Calculated properties

CuC5NH3I4 (P-1) was studied in r²SCAN+rVV10, where its energy above the ground-state hull equals 282 meV/atom, its atomization energy per atom equals 4.23 eV atom⁻¹, its crystal density equals 3.94 g/cc and its formation energy per atom including spin-orbit coupling equals 0.084 eV atom⁻¹.
HoO2H2Cl (P21/m, no. 11) was studied in r²SCAN+rVV10 (remark: 4f levels left out), where its energy above the ground-state hull equals 0.0 meV/atom and its crystal density equals 5.67 g/cc.